Calculated properties

- CaCO3·6H2O in C2/c, no. 15: r2SCAN+rVV10 elastic constant (C11) 63.1 GPa, elastic constant (C12) 22.4 GPa, elastic constant (C13) 22.7 GPa, elastic constant (C22) 96.7 GPa, elastic constant (C23) 23.3 GPa, elastic constant (C33) 74.2 GPa
- HgSnS in P3m1: r2SCAN+rVV10 bulk over shear modulus 3.70, longitudinal sound speed 2.03 km/s, transverse sound speed 0.91 km/s, mean sound speed 1.02 km/s, Debye temperature 99 K, minimum lattice thermal conductivity 0.23 W/(m K)
- SnNb in Cmcm, no. 63: r2SCAN interband ε2 (0.5 eV) 51, interband ε2 (0.75 eV) 35, interband ε2 (1 eV) 33, interband ε2 (1.25 eV) 27, interband ε2 (1.5 eV) 26, interband ε2 (2 eV) 23
- Zn3Au2Ni in P4/mmm, no. 123: r2SCAN bulk modulus 145 GPa
- Co8HfMg3 in P3m1, no. 156: HSE06 density of states within about 0.4 eV of the Fermi level 0.318 states/eV per atom, spin polarisation near the Fermi level -4.81 %, largest spin moment on one atom 2.101 μB
- MgHgSe2 in I-42d, +2% uniaxial strain along [001]: LDA energy relative to the unstrained cell 0.743 meV/atom, uniaxial stress, positive in tension 0.472 GPa
- WAl5 in P6322: r2SCAN colour CIELAB (L*) 80, colour CIELAB (a*) -2, colour CIELAB (b*) 0.00, colour CIELAB (C*) 2
- In2Au4Ag3 in C2/m, no. 12: r2SCAN permittivity at 633 nm (ε1) -17, permittivity at 633 nm (ε2) 9.9
- Y4Bi2PSe in P2/m: r2SCAN+rVV10 states at Fermi level with spin-orbit coupling 0.30 per eV per atom
- BiPd2Mg6 in Immm, no. 71: r2SCAN mean Bader charge (Mg) 1.40 e, mean Bader charge (Pd) -3.07 e, mean Bader charge (Bi) -2.24 e
- GaAlSe3 in Cmc21: HSE06+D3(BJ) calculated smallest direct gap 2.755 eV
- HfFeAl5 in P4/mmm: r2SCAN density 5.48 g/cm³, energy above competing phases 26 meV/atom, cohesive energy 4.48 eV/atom, states at Fermi level 0.42 per eV per atom
- Fe9Ti2La in R-3m, no. 166: r2SCAN formation energy -0.04 eV per atom
- TlZnGaO4 in R3m: HSE06 calculated least direct gap 1.96 eV, calculated band gap with spin-orbit coupling 1.94 eV, calculated least direct gap with spin-orbit coupling 1.94 eV
- Ga2GeTe4 in I4, no. 79: r2SCAN+rVV10 formation energy -0.20 eV per atom
- Ca2CN2Cl2 in C2/m, no. 12: r2SCAN + SOC valence spin splitting 0.00 meV, valence spin splitting coefficient α 0.00 eV Å, conduction spin splitting 0.00 meV, conduction spin splitting coefficient α 0.00 eV Å
- TaHfTiSe6 in Cm, no. 8: rVV10 volume 23.7 Å³ per atom
- Ga4AlP2Bi2Sb in Cm: r2SCAN highest zone-centre vibration of the computed cell 400.0 cm⁻¹, energy of mixing from Ga4AlP2Sb3 and Ga4AlP2Bi3 in the Cm structure 3.695 meV/atom
- Ga2BiS4 in P4/nnc, no. 126: strained cells' stresses (r2SCAN+rVV10) longitudinal modulus, as AMSET was given it 58 GPa
- VGaO3 in Cmcm, no. 63, 300 K: r2SCAN+U cubic forces at classical thermal displacements percent of harmonic 14, four phonon percent of heat carrying phonons scattering 3, tunnelling percent of conductivity 2
- rock-salt MnS: optB88-vdW calculated least direct gap 1.05 eV
- Ni4LaB in P6/mmm, no. 191: r2SCAN plasma frequency 3.40 eV, rms Fermi velocity 3.80 ×10⁵ m/s, resistivity times mean free path 17.1 ×10⁻¹⁶ Ω m², lowest plasma frequency 2.32 eV, highest plasma frequency 4.89 eV, resistivity times mean free path along best axis 8.79 ×10⁻¹⁶ Ω m²
- Ba2Y2S5 in P21/m: HSE06 calculated band gap 2.18 eV
- Ag4InF8 in R-3m: r2SCAN mean field temperature 219 K, Curie Weiss temperature 102 K, magnon bandwidth 1800 meV